Calculated properties

r²SCAN+D3(BJ) gives S7 Te1 W3 Zr1 in P3m1, trigonal (at 2 GPa) a calculated electronic band gap of 0.00 eV.

HISS+SOC gives CSe2 in P-3m1 a calculated electronic band gap of 0.00 eV.

HSE gives Sn1 Te3 Zr1 in C2/m, monoclinic a calculated electronic band gap of 0.83 eV.

HSE gives Ba8Bi4Zr3O24 in I4/mmm a calculated electronic band gap of 3.21 eV.

HSE gives Cl2 Cu3 F6 Ti1 in C2/m, monoclinic a calculated electronic band gap of 0.11 eV.

r²SCAN predicts that Ir5 Nb2 Rh1 in Pbam, orthorhombic has a calculated electronic band gap of 0.00 eV.

HISS gives ZrTi2Pd in P4/mmm a calculated electronic band gap of 0.00 eV.

MS2 predicts that As1 Bi1 Ca4 O1 in I4mm, tetragonal (on the lattice of Ca4AsSbO) has a calculated electronic band gap of 1.24 eV.

HSE gives Sr2GaRuO6 in Pm-3m a calculated electronic band gap of 1.89 eV.

HSE gives Ir5 P5 Ta4 in I-4, tetragonal a calculated electronic band gap of 1.68 eV.

GGA-PBEsol predicts that Cs1 I6 K4 Na1 in C2/m, monoclinic has a calculated electronic band gap of 3.67 eV.

HSE predicts that Ag2 S6 Te1 V3 in Amm2, orthorhombic has a calculated electronic band gap of 0.34 eV.